Calculated properties

Calculations on Ba6Sn2NBr [I4/m] with r2SCAN yield a unit cell volume (Z = 2) of 783.6 Å³.